DFT results

Compound & Space group & Case & Theory & Remark & Result \\
\hline
hexagonal rubidium antimonide & P63/mmc, no. 194 & barium substitutional on rubidium, site 4f at 1/3 2/3 0.58, in the growth that favours it most & r2SCAN+rVV10 with HSE06 band edges & - & energy of defect formation with the Fermi level at the gap centre 0.00 eV \\
Y2PtCuAl4 & Amm2 & - & r2SCAN & - & V/N 18.5 A^3/atom \\
potassium sodium antimonide (KNa2Sb) & Fm-3m, no. 225 & (111)-oriented surface & r2SCAN & - & E_surf 0.33 J/m2 \\
gallium aluminum sulfide (Ga2Al3S8) & C2/m, no. 12 & - & PBEsol & - & V/N 18.3 A^3/atom \\
NiFeS4 & P21/c & at 300 K & r2SCAN & - & cubic anharmonicity of the forces at classical thermal amplitudes as a percentage of the harmonic term 12; 4ph percentage of the scattering rate of heat-carrying modes 5; percentage contribution of tunneling to thermal conductivity 1 \\
Nb3HfO8 & Pmmm & +2% uniaxial strain along [100] & LDA & - & computed band gap 0.00 eV \\
C4H10Se & P1, no. 1 & - & r2SCAN+D3(BJ) & - & E_form -0.16 eV/atom \\
In2Ga2N3As & Pm & - & LDA & doubtful: it includes the strain energy of another functional's geometry & E_form -0.19 eV/atom \\
FeSb2O4 & P42/m, no. 84 & - & r2SCAN+U & - & electron DOS effective mass 2.9 m0; effective conduction band density of states (300 K) 1.3e+20 cm⁻³; energy separation to the next conduction band of the same spin 0.25 eV; hole DOS effective mass 18 m0; effective density of states in the valence band at 300 K 1.9e+21 cm⁻³; splitting between the top valence band and the next same-spin band 0.00 eV \\
europium tin iodide (EuSn2I6) & R-3m, no. 166 & - & r2SCAN+rVV10 & - & magnetic moment 0.78 μ_B/atom \\
CrCl2F & Immm, no. 71 & - & r2SCAN+U+rVV10 & - & magnetic moment 0.00 μ_B/atom \\
MnInF5 & C2/c & - & r2SCAN+U & elastically unstable & C44 -14.1 GPa; C55 46.8 GPa; C66 2.8 GPa; C15 43.2 GPa; C25 -20.2 GPa; C35 -12.5 GPa \\
ordered Mg0.2Hg0.6Zn0.2Te & R3m, no. 160 & - & PBEsol & - & computed minimum direct band gap 0.176 eV \\
C4H8N2O4 & Pbca, no. 61 & - & r2SCAN+rVV10 & - & energy above the ground-state hull 172 meV per atom; cohesive energy per atom 4.50 eV/atom; mass density 1.71 g/cm3 \\
CrO(SeO4) & P-1 & - & r2SCAN & - & mean Bader charge on chromium atoms 2.12 e; mean Bader charge on selenium atoms 3.00 e; mean Bader charge on oxygen atoms -1.02 e \\
Rb2SbClF6 & C2/m, no. 12 & - & r2SCAN & - & effective mass of electrons 1.10 m0 \\
NiCuAl & Pnma & - & r2SCAN & - & 400–700 nm absorption cross section per volume of a sphere in water in the small-particle limit 22 μm²/μm³; 700–1350 nm absorption cross section per volume of a sphere in water in the small-particle limit 4.8 μm²/μm³ \\
ErNbO4 & C2/c & - & r2SCAN & 4f levels left out & energy above the ground-state hull 0.0 meV per atom; mass density 7.48 g/cm3 \\
EuPd intermetallic & Cmcm, no. 63 & - & r2SCAN & - & magnitude of CQ(Pd) 96.6 MHz; highest ν_NQR(Pd) 28.4 MHz \\
Pb3Hg3S2Te4 & P4mm, no. 99 & - & r2SCAN & - & V/N 29.9 A^3/atom \\
gallium bismuth antimonide (Ga2BiSb) & I-42d, no. 122 & - & r2SCAN+rVV10 & - & ε2 at 0.5 eV excluding the intraband (Drude) term 3.7; ε2 at 0.75 eV excluding the intraband (Drude) term 4.2; ε2 at 1 eV excluding the intraband (Drude) term 5.5; ε2 at 1.25 eV excluding the intraband (Drude) term 11; ε2 at 1.5 eV excluding the intraband (Drude) term 24; ε2 at 2 eV excluding the intraband (Drude) term 16 \\
thallium lanthanum cerium telluride (Tl3La2CeTe6) & C2/m, no. 12 & - & r2SCAN+rVV10 & - & V/N 37.1 A^3/atom \\
LiBa3TcO6 & C2/c & - & r2SCAN & - & energy above the ground-state hull 4 meV per atom; cohesive energy per atom 5.32 eV/atom; mass density 5.93 g/cm3 \\
WS2 (tungsten disulfide) & - & gold diffusing interstitially, bulk 2H, singly positive & HSE06 & r2SCAN's barrier changed by -0.10 eV from the smaller supercell to the larger, so it may not be converged in the cell's size; this method missed its lab check & migration energy within the (0 0 1) plane 0.27 eV \\